DFT results

Compound  Symmetry  Case  Functional  Remark  Result
rhombohedral ordered SrSe0.5S0.5  No. 160  -  r²SCAN + spin-orbit coupling  -  SOC-induced valence-band spin splitting 0.00 meV; spin-splitting energy ΔE (CB) 0.00 meV
monoclinic LaCuS2  No. 14  -  r2SCAN  -  shear modulus of elasticity 39 GPa; Young modulus 99 GPa
triclinic RbSb2Se4  No. 2  holes in the valence band  HSE06 + spin-orbit coupling  -  thermopower at 900 K for a doping level of 1e+18 cm⁻³ 662 μV K⁻¹; thermopower at 900 K for a doping level of 1e+19 cm⁻³ 464 μV K⁻¹; thermopower at 900 K for a doping level of 1e+20 cm⁻³ 269 μV K⁻¹; thermopower at 900 K for a doping level of 1e+21 cm⁻³ 95 μV K⁻¹
monoclinic Li2Ti6O13 (lithium hexatitanate)  No. 12  vacancy on the O sublattice (VO), 4i position, fractional coordinates 0.16, 0, 0.9  HSE06  further charges may be stable  (2+/+) charge transition level above the VBM 3.75 eV; (2+/+) charge transition level below the CBM 0.88 eV
tetragonal SrAcInO4  No. 107  -  PBEsol  -  enthalpy of formation -2.56 eV atom⁻¹
orthorhombic Ta3Mo3B4  No. 38  -  r2SCAN  -  partial DOS of Ta 5d states at EF per eV and Ta atom 0.41; partial DOS of Mo 4d states at EF per eV and Mo atom 0.55; partial DOS of B 2p states at EF per eV and B atom 0.099
orthorhombic Sc3Se4  No. 65  -  r2SCAN  -  r2SCAN resistivity of a square wire of width 8 nm at room temperature, including any spin-orbit correction 48.1 μΩ·cm; τ_Drude(300 K) 14.8 fs; phonon-limited resistivity at 77 K from the Ziman formula (r2SCAN, including any spin-orbit correction) 3.59 μΩ·cm; plasma energy ħω_p (r2SCAN) 3.40 eV; temperature coefficient of the phonon-limited resistivity at room temperature (r2SCAN, with any spin-orbit correction) 0.373 % per K; ratio of worst-direction to best-direction resistivity in r2SCAN, after any SOC correction 1.12
monoclinic AuSb3S  No. 11  -  HSE06  -  calculated band-gap energy (incl. SOC) 0.00 eV
hexagonal Ba4OI6  No. 186  -  r²SCAN+rVV10 and r²SCAN  -  elastic stiffness constant C11 44.5 GPa; elastic stiffness constant C12 18.9 GPa; elastic stiffness constant C13 17.8 GPa; elastic stiffness constant C33 36.6 GPa; elastic stiffness constant C44 10.7 GPa
tetragonal MnFe3Pd12  No. 123  -  r²SCAN + spin-orbit coupling  -  spin magnetization 0.92 T
PdCoO2 on ZnTe(001)  -  -  r²SCAN with HSE06 band edges  this method failed a lab check: a barrier's change between two contacts on one III–V crystal; this method failed a lab check: a barrier's change between two nitrides or other such compounds on Si or Ge  ΦBn 1.73 eV; ΦBp 0.225 eV
monoclinic Cs2Ag2CaCl6  No. 12  -  HSE06  -  calculated smallest valence-to-conduction band separation at the same k-point 4.52 eV; calculated band-gap energy (incl. SOC) 4.40 eV
cubic Ba2PuTiO6  No. 225  -  r2SCAN  -  average volume per atom 14.6 A^3/atom
monoclinic CuZnGaSe3  No. 8  antisite Cu on the Zn sublattice (CuZn)  r²SCAN with HSE06 band edges  -  (0/-) charge transition level above the VBM 0.40 eV; (0/-) charge transition level below the CBM 0.80 eV
orthorhombic LaIr2Zn5  No. 71  -  r2SCAN  -  elastic stiffness constant C44 18.1 GPa; elastic stiffness constant C55 22.1 GPa; elastic stiffness constant C66 45.4 GPa
triclinic CoSc6Br10  No. 2  -  r²SCAN+rVV10  -  elastic stiffness constant C44 18.7 GPa; elastic stiffness constant C55 17.9 GPa; elastic stiffness constant C66 18.8 GPa; elastic stiffness constant C14 0.1 GPa; elastic stiffness constant C15 -1.3 GPa; elastic stiffness constant C16 -2.1 GPa
monoclinic Ca2CuRh3O8  No. 8  T = 300 K  r2SCAN  -  lattice thermal conductivity along the a axis 10 W/(m·K); κL along b 12 W/(m·K); LTC along the c-axis 9.2 W/(m·K)
monoclinic TiTa5C6  No. 12  -  r2SCAN  -  plasma energy 7.09 eV; Fermi velocity vF (rms) 8.40 ×10⁵ m/s; resistivity–mean free path product (ρλ) 8.48 ×10⁻¹⁶ Ω m²; minimum plasma frequency 6.82 eV; maximum Drude plasma frequency 7.25 eV; product of resistivity and electron mean free path along the most favourable axis 8.11 ×10⁻¹⁶ Ω m²
wurtzite aluminum nitride  -  complex formed by a Sc dopant on an Al site and a Ge dopant on an Al site (ScAl–GeAl)  HSE06  -  (+/-) charge transition level above the VBM 4.61 eV; (+/-) charge transition level below the CBM 0.99 eV
trigonal Sc8GeTe12  No. 164  -  r²SCAN+rVV10  -  crystal density 5.37 g/cm³; energy relative to competing phases 128 meV/atom; atomisation energy per atom 4.47 eV atom⁻¹; DOS at the Fermi level 0.31 per eV per atom
hexagonal Cs2Ni3S4  No. 194  vacancy on the Ni sublattice (VNi), optimal growth conditions for forming the defect  r²SCAN+rVV10 with HSE06 band edges  further charges may be stable  E_f(q = +2, EF = E_VBM) 0.35 eV; E_f(q = -1, EF = E_VBM) 2.58 eV; E_f(q = -2, EF = E_VBM) 4.54 eV
monoclinic BiS2 (bismuth disulfide)  No. 12  holes in the valence band  HSE06 + spin-orbit coupling  -  peak τ-scaled power factor σS²/τ at room temperature 33 ×10¹⁰ W/(m K² s); peak τ-scaled power factor σS²/τ at 600 K 67 ×10¹⁰ W/(m K² s); peak τ-scaled power factor σS²/τ at 900 K 89 ×10¹⁰ W/(m K² s)
Eu(SeO3)Br  Pnma  -  r2SCAN  -  electron density-of-states effective mass 21 m_e; NC (300 K) 2.4e+21 cm⁻³; energy separation to the next conduction band of the same spin 0.00 eV; hole effective mass mh* 17 m_e; valence-band density-of-states effective mass 13 m_e; effective density of states in the valence band at room temperature 1.2e+21 cm⁻³
rhombohedral Bi3InTe6  No. 160  CB electrons  r²SCAN + spin-orbit coupling  The undoped crystal's own electrons and holes change the coefficient by 10 μV/K or more up to 10¹⁹ per cm³ at 300 K, up to 10¹⁹ at 600 K and up to 10²⁰ at 900 K, and the second set's often at heavier doping and lower temperature too. Those values hang on the gap, and on giving electrons and holes the same relaxation time. r2SCAN usually makes a gap too narrow. HSE06 gives these bands a gap of 0.03 eV  thermopower at 600 K for a doping level of 1e+18 cm⁻³ -68 μV K⁻¹; thermopower at 600 K for a doping level of 1e+19 cm⁻³ -100 μV K⁻¹; thermopower at 600 K for a doping level of 1e+20 cm⁻³ -123 μV K⁻¹